With r²SCAN+SOC, we obtain for electrons in the conduction band of Pt<sub>5</sub>InP (P4/mmm) (remark: The undoped crystal's own electrons and holes change the coefficient by 10 μV/K or more up to 10²¹ per cm³ at 300 K, up to 10²¹ at 600 K and up to 10²¹ at 900 K, and the second set's often at heavier doping and lower temperature too. Those values hang on the overlap, and on giving electrons and holes the same relaxation time. r2SCAN can close a real gap. HSE06 gives these bands no gap) a thermopower S with 1e+18 carriers/cm³ at 900 K of -7 μV K⁻¹, a thermopower S with 1e+19 carriers/cm³ at 900 K of -7 μV K⁻¹, a thermopower S with 1e+20 carriers/cm³ at 900 K of -8 μV K⁻¹ and a thermopower S with 1e+21 carriers/cm³ at 900 K of -17 μV K⁻¹.
With HSE06+SOC, we obtain for electrons in the conduction band of BTe (R-3m) a thermopower S with 1e+18 carriers/cm³ at 900 K of -743 μV K⁻¹, a thermopower S with 1e+19 carriers/cm³ at 900 K of -545 μV K⁻¹, a thermopower S with 1e+20 carriers/cm³ at 900 K of -349 μV K⁻¹ and a thermopower S with 1e+21 carriers/cm³ at 900 K of -164 μV K⁻¹.
Calculations on hole carriers in monoclinic RbH<sub>2</sub>PO<sub>4</sub> (P2<sub>1</sub>/m) with HSE06+SOC (remark: The holes are so heavy that they may hop rather than move in bands, which the calculation assumes) yield a thermopower S with 1e+18 carriers/cm³ at 900 K of 804 μV K⁻¹, a thermopower S with 1e+19 carriers/cm³ at 900 K of 606 μV K⁻¹, a thermopower S with 1e+20 carriers/cm³ at 900 K of 408 μV K⁻¹ and a thermopower S with 1e+21 carriers/cm³ at 900 K of 209 μV K⁻¹.
Calculations on electrons in the conduction band of ordered ZnSe<sub>0.5</sub>S<sub>0.5</sub> (R3m) with HSE06+SOC yield a thermopower S with 1e+18 carriers/cm³ at 900 K of -415 μV K⁻¹, a thermopower S with 1e+19 carriers/cm³ at 900 K of -225 μV K⁻¹ and a thermopower S with 1e+20 carriers/cm³ at 900 K of -80 μV K⁻¹.
Calculations on hole carriers in Sb<sub>4</sub>Te<sub>3</sub> (R-3m) with HSE06+SOC yield a thermopower S with 1e+18 carriers/cm³ at 900 K of 11 μV K⁻¹, a thermopower S with 1e+19 carriers/cm³ at 900 K of 28 μV K⁻¹, a thermopower S with 1e+20 carriers/cm³ at 900 K of 109 μV K⁻¹ and a thermopower S with 1e+21 carriers/cm³ at 900 K of 39 μV K⁻¹.
Calculations on electrons in the conduction band of BaMg<sub>5</sub>Si<sub>3</sub> (Cmcm) with HSE06+SOC yield a thermopower S with 1e+18 carriers/cm³ at 900 K of -8 μV K⁻¹, a thermopower S with 1e+19 carriers/cm³ at 900 K of -24 μV K⁻¹, a thermopower S with 1e+20 carriers/cm³ at 900 K of -129 μV K⁻¹ and a thermopower S with 1e+21 carriers/cm³ at 900 K of -79 μV K⁻¹.
With r²SCAN+SOC, we obtain for electrons in Rb2ZnH4 (Pnma) a thermopower S with 1e+18 carriers/cm³ at 900 K of -702 μV K⁻¹, a thermopower S with 1e+19 carriers/cm³ at 900 K of -504 μV K⁻¹, a thermopower S with 1e+20 carriers/cm³ at 900 K of -307 μV K⁻¹ and a thermopower S with 1e+21 carriers/cm³ at 900 K of -123 μV K⁻¹.
With r²SCAN+SOC, we obtain for electrons in the conduction band of Li<sub>2</sub>ZnGeO<sub>4</sub> (Pmn2<sub>1</sub>) a thermopower S with 1e+18 carriers/cm³ at 900 K of -519 μV K⁻¹, a thermopower S with 1e+19 carriers/cm³ at 900 K of -323 μV K⁻¹ and a thermopower S with 1e+20 carriers/cm³ at 900 K of -145 μV K⁻¹.
Calculations on holes in Ba4Nb2TeO12 (R3m) with r²SCAN+SOC (remark: The holes are so heavy that they may hop rather than move in bands, which the calculation assumes) yield a thermopower S with 1e+18 carriers/cm³ at 900 K of 843 μV K⁻¹, a thermopower S with 1e+19 carriers/cm³ at 900 K of 645 μV K⁻¹, a thermopower S with 1e+20 carriers/cm³ at 900 K of 446 μV K⁻¹ and a thermopower S with 1e+21 carriers/cm³ at 900 K of 244 μV K⁻¹.
With r²SCAN+SOC, we obtain for electrons in Cs2ZrCl6 (Fm-3m) a thermopower S with 1e+18 carriers/cm³ at 900 K of -819 μV K⁻¹, a thermopower S with 1e+19 carriers/cm³ at 900 K of -620 μV K⁻¹, a thermopower S with 1e+20 carriers/cm³ at 900 K of -422 μV K⁻¹ and a thermopower S with 1e+21 carriers/cm³ at 900 K of -222 μV K⁻¹.
Calculations on electrons in the conduction band of Ba<sub>3</sub>In<sub>2</sub>(PO<sub>4</sub>)<sub>4</sub> (P2<sub>1</sub>/c) with r²SCAN+SOC yield a thermopower S with 1e+18 carriers/cm³ at 900 K of -554 μV K⁻¹, a thermopower S with 1e+19 carriers/cm³ at 900 K of -357 μV K⁻¹ and a thermopower S with 1e+20 carriers/cm³ at 900 K of -173 μV K⁻¹.
Calculations on electrons in the conduction band of sodalite-type Ca<sub>4</sub>Al<sub>6</sub>O<sub>12</sub>Te with r²SCAN+SOC yield a thermopower S with 1e+18 carriers/cm³ at 900 K of -518 μV K⁻¹, a thermopower S with 1e+19 carriers/cm³ at 900 K of -322 μV K⁻¹ and a thermopower S with 1e+20 carriers/cm³ at 900 K of -144 μV K⁻¹.
With HSE06+SOC, we obtain for electrons in the conduction band of RbC<sub>4</sub>N<sub>5</sub> (P2<sub>1</sub>/c) (remark: The electrons are so heavy that they may hop rather than move in bands, which the calculation assumes) a thermopower S with 1e+18 carriers/cm³ at 900 K of -755 μV K⁻¹, a thermopower S with 1e+19 carriers/cm³ at 900 K of -556 μV K⁻¹, a thermopower S with 1e+20 carriers/cm³ at 900 K of -357 μV K⁻¹ and a thermopower S with 1e+21 carriers/cm³ at 900 K of -154 μV K⁻¹.
Calculations on electrons in Ca3Al2Ge2 (Immm) with HSE06+SOC yield a thermopower S with 1e+18 carriers/cm³ at 900 K of -3 μV K⁻¹, a thermopower S with 1e+19 carriers/cm³ at 900 K of -3 μV K⁻¹, a thermopower S with 1e+20 carriers/cm³ at 900 K of -3 μV K⁻¹ and a thermopower S with 1e+21 carriers/cm³ at 900 K of 0 μV K⁻¹.
Calculations on electrons in the conduction band of Ag<sub>2</sub>MgSiSe<sub>4</sub> (I-42m) with r²SCAN+SOC yield a thermopower S with 1e+18 carriers/cm³ at 900 K of -419 μV K⁻¹, a thermopower S with 1e+19 carriers/cm³ at 900 K of -229 μV K⁻¹ and a thermopower S with 1e+20 carriers/cm³ at 900 K of -86 μV K⁻¹.
With r²SCAN+SOC, we obtain for electrons in the conduction band of In<sub>2</sub>P<sub>2</sub>O<sub>7</sub> (P2<sub>1</sub>/c) a thermopower S with 1e+18 carriers/cm³ at 900 K of -698 μV K⁻¹, a thermopower S with 1e+19 carriers/cm³ at 900 K of -500 μV K⁻¹, a thermopower S with 1e+20 carriers/cm³ at 900 K of -303 μV K⁻¹ and a thermopower S with 1e+21 carriers/cm³ at 900 K of -116 μV K⁻¹.
Calculations on electrons in the conduction band of Sr<sub>3</sub>Al<sub>2</sub>Ge<sub>4</sub> (C2/m) with r²SCAN+SOC (remark: The undoped crystal's own electrons and holes change the coefficient by 10 μV/K or more up to 10¹⁹ per cm³ at 300 K, up to 10²⁰ at 600 K and up to 10²⁰ at 900 K, and the second set's often at heavier doping and lower temperature too. Those values, of which some even have their sign reversed, hang on the overlap, and on giving electrons and holes the same relaxation time. r2SCAN can close a real gap. HSE06 gives these bands no gap) yield a thermopower S with 1e+18 carriers/cm³ at 900 K of -17 μV K⁻¹, a thermopower S with 1e+19 carriers/cm³ at 900 K of -26 μV K⁻¹, a thermopower S with 1e+20 carriers/cm³ at 900 K of -94 μV K⁻¹ and a thermopower S with 1e+21 carriers/cm³ at 900 K of -107 μV K⁻¹.
Calculations on holes in AlPSe4 (P-42c) with r²SCAN+SOC yield a thermopower S with 1e+18 carriers/cm³ at 900 K of 689 μV K⁻¹, a thermopower S with 1e+19 carriers/cm³ at 900 K of 491 μV K⁻¹, a thermopower S with 1e+20 carriers/cm³ at 900 K of 299 μV K⁻¹ and a thermopower S with 1e+21 carriers/cm³ at 900 K of 136 μV K⁻¹.
With r²SCAN+SOC, we obtain for hole carriers in Zn<sub>2</sub>GaAsO<sub>6</sub> (C2/c) a thermopower S with 1e+18 carriers/cm³ at 900 K of 886 μV K⁻¹, a thermopower S with 1e+19 carriers/cm³ at 900 K of 688 μV K⁻¹, a thermopower S with 1e+20 carriers/cm³ at 900 K of 489 μV K⁻¹ and a thermopower S with 1e+21 carriers/cm³ at 900 K of 292 μV K⁻¹.
Calculations on hole carriers in BiGa<sub>2</sub>OF<sub>7</sub> (Imm2) with r²SCAN+SOC yield a thermopower S with 1e+18 carriers/cm³ at 900 K of 811 μV K⁻¹, a thermopower S with 1e+19 carriers/cm³ at 900 K of 613 μV K⁻¹, a thermopower S with 1e+20 carriers/cm³ at 900 K of 414 μV K⁻¹ and a thermopower S with 1e+21 carriers/cm³ at 900 K of 211 μV K⁻¹.
Calculations on electrons in Ga2S3 (R-3m) with r²SCAN+SOC (remark: The undoped crystal's own electrons and holes change the coefficient by 10 μV/K or more up to 10¹⁸ per cm³ at 600 K and up to 10¹⁹ at 900 K, and the second set's often at heavier doping and lower temperature too. Those values hang on the gap, and on giving electrons and holes the same relaxation time. r2SCAN usually makes a gap too narrow) yield a thermopower S with 1e+18 carriers/cm³ at 900 K of -184 μV K⁻¹, a thermopower S with 1e+19 carriers/cm³ at 900 K of -255 μV K⁻¹, a thermopower S with 1e+20 carriers/cm³ at 900 K of -197 μV K⁻¹ and a thermopower S with 1e+21 carriers/cm³ at 900 K of -72 μV K⁻¹.
With r²SCAN+SOC, we obtain for electrons in the conduction band of alpha-B<sub>2</sub>O<sub>3</sub> (P3<sub>1</sub>21) a thermopower S with 1e+18 carriers/cm³ at 900 K of -784 μV K⁻¹, a thermopower S with 1e+19 carriers/cm³ at 900 K of -586 μV K⁻¹, a thermopower S with 1e+20 carriers/cm³ at 900 K of -389 μV K⁻¹ and a thermopower S with 1e+21 carriers/cm³ at 900 K of -198 μV K⁻¹.
With HSE06+SOC, we obtain for hole carriers in chernovite (YAsO<sub>4</sub>) a thermopower S with 1e+18 carriers/cm³ at 900 K of 872 μV K⁻¹, a thermopower S with 1e+19 carriers/cm³ at 900 K of 674 μV K⁻¹, a thermopower S with 1e+20 carriers/cm³ at 900 K of 476 μV K⁻¹ and a thermopower S with 1e+21 carriers/cm³ at 900 K of 279 μV K⁻¹.
With r²SCAN+SOC, we obtain for electrons in the conduction band of BaAl<sub>2</sub>Si<sub>2</sub> (Cmcm) (remark: The undoped crystal's own electrons and holes change the coefficient by 10 μV/K or more up to 10²¹ per cm³ at 300 K, up to 10²¹ at 600 K and up to 10²¹ at 900 K, and the second set's often at heavier doping and lower temperature too. Those values hang on the overlap, and on giving electrons and holes the same relaxation time. r2SCAN can close a real gap) a thermopower S with 1e+20 carriers/cm³ at 900 K of -5 μV K⁻¹ and a thermopower S with 1e+21 carriers/cm³ at 900 K of -10 μV K⁻¹.
With r²SCAN+SOC, we obtain for hole carriers in enargite-type Cu<sub>3</sub>SbS<sub>4</sub> (remark: The undoped crystal's own electrons and holes change the coefficient by 10 μV/K or more up to 10²⁰ per cm³ at 300 K, up to 10²⁰ at 600 K and up to 10²¹ at 900 K, and the second set's often at heavier doping and lower temperature too. Those values, of which some even have their sign reversed, hang on the gap, and on giving electrons and holes the same relaxation time. r2SCAN usually makes a gap too narrow. HSE06 gives these bands a gap of 0.49 eV) a thermopower S with 1e+18 carriers/cm³ at 900 K of -6 μV K⁻¹, a thermopower S with 1e+19 carriers/cm³ at 900 K of -3 μV K⁻¹, a thermopower S with 1e+20 carriers/cm³ at 900 K of 34 μV K⁻¹ and a thermopower S with 1e+21 carriers/cm³ at 900 K of 133 μV K⁻¹.
Calculations on electrons in KH3F4 (R-3c) with r²SCAN+SOC yield a thermopower S with 1e+18 carriers/cm³ at 900 K of -568 μV K⁻¹, a thermopower S with 1e+19 carriers/cm³ at 900 K of -371 μV K⁻¹ and a thermopower S with 1e+20 carriers/cm³ at 900 K of -184 μV K⁻¹.
Calculations on hole carriers in SrGa<sub>2</sub>Sb<sub>2</sub>O<sub>7</sub> (R32) with r²SCAN+SOC yield a thermopower S with 1e+18 carriers/cm³ at 900 K of 824 μV K⁻¹, a thermopower S with 1e+19 carriers/cm³ at 900 K of 626 μV K⁻¹, a thermopower S with 1e+20 carriers/cm³ at 900 K of 428 μV K⁻¹ and a thermopower S with 1e+21 carriers/cm³ at 900 K of 231 μV K⁻¹.
With r²SCAN+SOC, we obtain for hole transport in C5H8LiNO4 (P1) (remark: The holes are so heavy that they may hop rather than move in bands, which the calculation assumes) a thermopower S with 1e+18 carriers/cm³ at 900 K of 798 μV K⁻¹, a thermopower S with 1e+19 carriers/cm³ at 900 K of 599 μV K⁻¹, a thermopower S with 1e+20 carriers/cm³ at 900 K of 401 μV K⁻¹ and a thermopower S with 1e+21 carriers/cm³ at 900 K of 202 μV K⁻¹.
With r²SCAN+SOC, we obtain for electrons in the conduction band of Y<sub>3</sub>Ga<sub>5</sub>TiO<sub>14</sub> (P321) a thermopower S with 1e+18 carriers/cm³ at 900 K of -746 μV K⁻¹, a thermopower S with 1e+19 carriers/cm³ at 900 K of -548 μV K⁻¹, a thermopower S with 1e+20 carriers/cm³ at 900 K of -349 μV K⁻¹ and a thermopower S with 1e+21 carriers/cm³ at 900 K of -146 μV K⁻¹.
Calculations on electrons in the conduction band of Zr<sub>2</sub>NiAs<sub>2</sub> (P6<sub>3</sub>/mmc) with HSE06+SOC yield a thermopower S with 1e+18 carriers/cm³ at 900 K of -32 μV K⁻¹, a thermopower S with 1e+19 carriers/cm³ at 900 K of -33 μV K⁻¹, a thermopower S with 1e+20 carriers/cm³ at 900 K of -34 μV K⁻¹ and a thermopower S with 1e+21 carriers/cm³ at 900 K of -44 μV K⁻¹.
Calculations on electrons in the conduction band of Ba<sub>4</sub>Bi<sub>3</sub>SbO<sub>12</sub> (C2/m) with r²SCAN+SOC (remark: The undoped crystal's own electrons and holes change the coefficient by 10 μV/K or more up to 10¹⁸ per cm³ at 900 K, and the second set's often at heavier doping and lower temperature too. Those values hang on the gap, and on giving electrons and holes the same relaxation time. r2SCAN usually makes a gap too narrow. HSE06 gives these bands a gap of 1.33 eV) yield a thermopower S with 1e+18 carriers/cm³ at 900 K of -322 μV K⁻¹, a thermopower S with 1e+19 carriers/cm³ at 900 K of -433 μV K⁻¹, a thermopower S with 1e+20 carriers/cm³ at 900 K of -252 μV K⁻¹ and a thermopower S with 1e+21 carriers/cm³ at 900 K of -86 μV K⁻¹.
Calculations on hole carriers in monoclinic RbTaO<sub>3</sub> with HSE06+SOC (remark: The holes are so heavy that they may hop rather than move in bands, which the calculation assumes) yield a thermopower S with 1e+18 carriers/cm³ at 900 K of 826 μV K⁻¹, a thermopower S with 1e+19 carriers/cm³ at 900 K of 628 μV K⁻¹, a thermopower S with 1e+20 carriers/cm³ at 900 K of 430 μV K⁻¹ and a thermopower S with 1e+21 carriers/cm³ at 900 K of 233 μV K⁻¹.